Calculated properties

According to r²SCAN, BaSr<sub>3</sub>Mg<sub>8</sub> in P3m1 has an energy above the convex hull of 4 meV/atom, an E<sub>coh</sub> of 1.86 eV per atom, a DOS(E<sub>F</sub>) of 0.73 per eV per atom, an unenhanced Sommerfeld coefficient γ of 20.8 mJ/(mol K²) and a calculated density of 2.57 g/cm^3. According to r²SCAN, Sc4CBiSb in Cmcm has an energy above the convex hull of 2 meV/atom, an E<sub>coh</sub> of 4.99 eV per atom, a DOS(E<sub>F</sub>) of 0.72 per eV per atom, an unenhanced Sommerfeld coefficient γ of 11.83 mJ/(mol K²), a calculated density of 5.79 g/cm^3 and a ΔH<sub>f</sub> (incl. SOC) of -0.896 eV per atom. At the r²SCAN+rVV10 level, LaGaSb<sub>2</sub> in P6/mmm shows an energy above the convex hull of 37 meV/atom, an E<sub>coh</sub> of 4.04 eV per atom, a DOS(E<sub>F</sub>) of 0.24 per eV per atom, an unenhanced Sommerfeld coefficient γ of 2.28 mJ/(mol K²), a calculated density of 6.87 g/cm^3 and a ΔH<sub>f</sub> (incl. SOC) of -0.829 eV per atom. At the r²SCAN level, L21 ScPd<sub>2</sub>In shows a phonon contribution to the entropy (T = 50 K) of 24.8 J/(mol K), a phonon contribution to the entropy (T = 100 K) of 66.0 J/(mol K), a phonon contribution to the entropy (T = 200 K) of 124.8 J/(mol K), a phonon contribution to the entropy (T = 298 K) of 162.4 J/(mol K), a phonon contribution to the entropy (T = 600 K) of 230.8 J/(mol K) and a phonon contribution to the entropy (T = 1000 K) of 281.6 J/(mol K). According to r²SCAN, Zn5SeS4 in P3m1 has a phonon contribution to the entropy (T = 50 K) of 34 J/(mol K), a phonon contribution to the entropy (T = 100 K) of 101 J/(mol K), a phonon contribution to the entropy (T = 200 K) of 221 J/(mol K), a phonon contribution to the entropy (T = 298 K) of 308 J/(mol K), a phonon contribution to the entropy (T = 600 K) of 474 J/(mol K) and a phonon contribution to the entropy (T = 1000 K) of 600 J/(mol K). At the r²SCAN level, Ba4In2F in I4/mmm shows an energy above the convex hull of 78 meV/atom, an E<sub>coh</sub> of 3.16 eV per atom, a DOS(E<sub>F</sub>) of 0.50 per eV per atom, an unenhanced Sommerfeld coefficient γ of 8.33 mJ/(mol K²) and a calculated density of 4.78 g/cm^3. According to r²SCAN, Dy<sub>2</sub>Re<sub>3</sub>Si<sub>5</sub> in P4/mnc (remark: 4f levels left out) has an energy above the convex hull of 0.0 meV/atom, a DOS(E<sub>F</sub>) of 0.36 per eV per atom, an unenhanced Sommerfeld coefficient γ of 8.6 mJ/(mol K²), a calculated density of 10.33 g/cm^3 and a ΔH<sub>f</sub> (incl. SOC) of -0.624 eV per atom. At the PBEsol+DMFT level, MoGeO<sub>2</sub> in R-3m (uniaxially strained by -3% along [11-20]) shows an electronic specific heat coefficient of 3.352 mJ/(mol K²). At the r²SCAN level, PbCeCuSe<sub>4</sub> in P2<sub>1</sub>/m shows an energy above the convex hull of 36 meV/atom, an E<sub>coh</sub> of 4.01 eV per atom, a DOS(E<sub>F</sub>) of 0.48 per eV per atom, an unenhanced Sommerfeld coefficient γ of 7.98 mJ/(mol K²), a calculated density of 6.95 g/cm^3 and a ΔH<sub>f</sub> (incl. SOC) of -1.007 eV per atom. At the PBEsol+DMFT level, the (111) surface of Ti6Al2C in Fm-3m (9.4 Å film) shows an electronic specific heat coefficient of 41.301 mJ/(mol K²). According to PBEsol+DMFT, Mn<sub>2</sub>GaSi in P4/mmm (in the Mn<sub>2</sub>AlSi lattice) has an electronic specific heat coefficient of 27.044 mJ/(mol K²). According to r²SCAN+rVV10, a-Si<sub>0.72</sub>Y<sub>0.21</sub>Al<sub>0.07</sub>O<sub>0.383</sub>N<sub>0.985</sub> (remark: a learned potential made the glass) has a lattice vibrational entropy at 300 K of 1.58 k_B per atom and a zero-point energy of 99.3 meV/atom. At the r²SCAN level, In<sub>3</sub>Al in P4/mmm shows an E<sub>coh</sub> of 2.59 eV per atom, a DOS(E<sub>F</sub>) of 0.42 per eV per atom, an unenhanced Sommerfeld coefficient γ of 4.00 mJ/(mol K²) and a calculated density of 6.46 g/cm^3. According to r²SCAN+rVV10, Tl3VSb3Se8 in R-3m has an energy above the convex hull of 28 meV/atom, an E<sub>coh</sub> of 3.25 eV per atom, a DOS(E<sub>F</sub>) of 0.21 per eV per atom, an unenhanced Sommerfeld coefficient γ of 7.5 mJ/(mol K²), a calculated density of 6.54 g/cm^3 and a ΔH<sub>f</sub> (incl. SOC) of -0.425 eV per atom. According to PET-OMAD-S (machine-learned potential), Ga2S3 in Imm2 has a lowest Γ-point phonon frequency excluding acoustic modes (imaginary reported as negative) of 62.37 cm-1, a mean coefficient of linear thermal expansion at T = 300 K of 17.91 ppm/K, an overall Grueneisen parameter (T = 300 K) of 0.953, a C<sub>p</sub>(300 K) of 113.05 J/(mol K) and a 298.15 K entropy of 145.85 J/(mol K). When Ga2S3 (Cc) is measured, the heat capacity is 25 cal/(mol K) (298 K) and the standard entropy is 34 cal/(mol K) (298 K). At the r²SCAN level, ScHfGa<sub>2</sub> in P4/mmm shows an energy above the convex hull of 108 meV/atom, an E<sub>coh</sub> of 4.55 eV per atom, a DOS(E<sub>F</sub>) of 0.63 per eV per atom, an unenhanced Sommerfeld coefficient γ of 5.88 mJ/(mol K²), a calculated density of 8.24 g/cm^3 and a ΔH<sub>f</sub> (incl. SOC) of -0.535 eV per atom.